DFT results

LuZnBe(PO₄)F₄ in I4̄m2, no. 119
functional: HSE06
calculated minimum direct energy gap: 6.31 eV

GaTeCl in Pnnm, Ga vacancy
functional: r²SCAN+rVV10 with HSE06 band edges
remark: further charges may be stable
donor level (+1/0) above Ev: 0.54 eV
donor level (+1/0) below Ec: 2.49 eV
acceptor level (0/-1) above Ev: 1.27 eV
acceptor level (0/-1) below Ec: 1.75 eV
double acceptor level (-1/-2) above Ev: 2.08 eV
double acceptor level (-1/-2) below Ec: 0.95 eV

Rb₂YZn₃F₁₂ in R3̄m, no. 166
functional: r2SCAN
intraband plasma frequency: 1.37 eV
root-mean-square Fermi velocity: 2.47 ×10⁵ m/s
ρ·λ: 66.0 ×10⁻¹⁶ Ω m²
plasma frequency along the direction where it is lowest: 0.08 eV
largest intraband plasma frequency: 1.68 eV
electrical resistivity times electron mean free path (ρ·λ) for transport along the best axis: 44.0 ×10⁻¹⁶ Ω m²

LiAcOsH₆ in P6̄m2, no. 187
functional: r2SCAN
calculated minimum direct energy gap: 0.61 eV
calculated electronic band gap Eg with SOC included: 0.00 eV

SiGe in F-43m, Br migration by the interstitial mechanism, ordered zinc-blende, charge -1
functional: HSE06
E_mig for 3D diffusion: 1.39 eV

Pm-3m SrTl(110) on P-3m1 Sm2O2Se(01-11)
functional: r²SCAN+rVV10
shortest interfacial contact distance: 2.44 Å
dipole potential step across the interface: 0.0873 eV

C₁₅H₁₄BrN₂O₃V in Pc, no. 7
functional: r²SCAN+rVV10
C–Br nearest-neighbor distance: 1.90 Å

alpha-platinic oxide in P3̄m1, no. 164
functional: r²SCAN+rVV10
cv at 298 K: 0.227 J/g·K

Na₂TlNbO₄ in I4̄2m, no. 121, -1% biaxial strain parallel to (110)
functional: mTASK
calculated minimum direct band gap: 5.682 eV

CdAs₂O₆(101̄1) (P3̄1m) on top of CuInSe₂(110) (I4̄2d)
functional: r²SCAN+rVV10
ideal work of separation (W_sep): 0.468 J/m^2
shortest interfacial contact distance: 2.11 Å
dipole potential step across the interface: 0.683 eV

Ca₂CrMoO₆ in P2₁/c, no. 14
functional: r²SCAN+U
paramagnetic Curie–Weiss temperature: -100 K

C₁₁H₁₅NO₇S₂V in P1̄, no. 2
functional: r²SCAN+rVV10
net magnetization: 0.03 μB/atom

NaGe₃P₃ in Pmc2₁, no. 26, (011) facet, outermost layer Na, subsurface P
functional: r2SCAN
workfunction: 4.17 eV

Zr₃Rh₄P₄ in Immm, no. 71
functional: r2SCAN
average interband ε₂ between 800 and 2500 nm: 30

Ca₃MgAl₈ in R3m, no. 160
functional: r2SCAN
nearest-neighbour Al–Al distance: 2.76 Å
Ca–Al nearest-neighbor distance: 3.22 Å
Mg–Al nearest-neighbor distance: 3.23 Å

FeSi in Pm-3m, +1% biaxial strain in the (110) plane
functional: TM
remark: doubtful
⟨vF⟩: 1.519 10⁵ m/s

CaBe₂As₂ in P3̄m1, no. 164, 300 K
functional: r2SCAN
lattice thermal conductivity κL: 26 W/m-K
lattice thermal conductivity κ_pure of isotopically pure material: 26 W/m-K
lattice thermal conductivity including grain-boundary scattering (100 nm grains): 16 W/m-K
lattice thermal diffusivity (D_lat): 13 mm²/s
constant-volume volumetric heat capacity ρc_v: 2.02 MJ/(m³ K)
heat-capacity-weighted mean anharmonic linewidth relative to frequency (%): 0.61

SbAs₂ in C2/m, no. 12
functional: r²SCAN+rVV10
Fermi-level density of states: 0.13 per eV per atom

Ba₂AgCu in R3m, no. 160, -1% biaxial strain parallel to (112̄0)
functional: r2SCAN
calculated band gap Eg: 0.00 eV

Ni₄Rh₃Zn in I4/mmm, no. 139
functional: r²SCAN+SOC
Ni orbital magnetic moment (spin quantization axis along c): 0.059 μB
orbital moment of Ni for a-axis magnetisation: 0.049 μB

CaY₂Rh₂ in P4/mbm, no. 127
functional: r2SCAN
unscreened Drude ħω_p: 2.92 eV
lowest bare plasma energy over all polarisations: 2.64 eV
first (lowest) plasmon energy: 9.97 eV
plasmonic quality factor −ε1/ε2 at 633 nm: 0.01
fraction of incident sunlight absorbed by an opaque specimen: 44 %
visible light transmittance of a 10 nm film: 29 %

GaB₂NAs₂ in P3m1, no. 156, at 3 gigapascals
functional: PET-OMat-S (machine-learned potential)
volume: 13.1 Å³/atom

TaNi₂Au in I4̄m2, no. 119
functional: r2SCAN
N(EF) with SOC: 0.71 per eV per atom

Tm₂Ni₃B₆ in Cmmm, no. 65
functional: r2SCAN
non-4f contribution to the total magnetic moment: 0.50 μB per formula unit
magnetization excluding 4f moments: 0.052 T
percent spin polarization at the Fermi level excluding 4f moments: 13